rhombohedral Ca₂Ni₆SiP in No. 166 was studied in r²SCAN, where its magnitude of e²qQ/h at the Ni site equals 8.36 MHz, its frequency of the uppermost Ni NQR line equals 4.79 MHz, its Vzz(Si) equals -5.53 ×10²¹ V/m², its asymmetry parameter η of the Si EFG tensor equals 0.00, its Vzz(P) equals 3.03 ×10²¹ V/m² and its asymmetry parameter η of the P EFG tensor equals 0.00. triclinic C₁₆H₁₂BrNO₃ in No. 2 was studied in r2SCAN+rVV10, where its magnitude of e²qQ/h at the Br site equals 546 MHz and its frequency of the uppermost Br NQR line equals 274 MHz.